According to DFT-r2SCAN, CaIr4Ge2 (P42/mnm) has a DOS at EF with SOC of 0.40 per eV per atom. At the r2SCAN+rVV10 and r2SCAN level, Ba2InSbS5 (Cmc21) shows an average electronic dielectric constant of 6.46. According to DFT-r2SCAN, Y2Sc3Ga4 (P21/c) has a theoretical band gap Eg of 0.0 eV. At the r2SCAN+rVV10 level, the (010) surface of HfSe3 (Cmcm) (ending in 2 Se over Hf, from the bulk band edges) shows a VBM depth below vacuum of 5.5 eV. According to DFT-HSE06, a P substitutional on Si in amorphous La0.1818Si0.1818O0.6364 (mean across sites) (remark: this method missed its lab check; a learned potential made the glass; only 2 of 6 sites gave a value) has a vertical trap level above the valence band edge for q = 0 → +1 of 1.77 eV, a vertical charge transition level below the CBM, charge 0 to +1 of 4.25 eV, a vertical trap level above the valence band edge for q = 0 → -1 of 5.60 eV and a vertical charge transition level below the CBM, charge 0 to -1 of 0.43 eV. According to DFT-r2SCAN, Rb2Li2HfS4 (C2/m) has an energy above the hull (EAH) of 9 meV per atom, an E_coh of 4.19 eV per atom, a volumetric mass density of 4.01 g/cm³ and an E_form (SOC) of -1.649 eV per atom. At the r2SCAN+rVV10 level, KUSe4 (C2/m) shows a shear elastic modulus of 7 GPa and a Young modulus of 19 GPa. At the DFT-r2SCAN level, YCrOSe2 (C2/m) shows a maximum spin moment within an atomic sphere of 2.88 Bohr magnetons.